At the r2SCAN+rVV10, an upper bound level, alpha-PbO (space group P4/nmm) shows a polar well depth of 0.0 meV/atom and a polarization switching barrier of 0.0 meV/atom.